First-principles data

1. RbAgCaCl4 [P21/m]: r2SCAN r2SCAN gap without the coupling 3.98 eV